crystal & space group & method & result \\
\hline
monoclinic Te4Bi3AsSe2 & Cm, no. 8 & PET-OMat-S+D3(BJ) (machine-learned potential) & cell volume V 607.0 Å³; number of atoms in the cell 20 \\
InTe & P-6m2 & optB88-vdW & volume of the unit cell 301.7 Å³; number of atoms in the cell 8 \\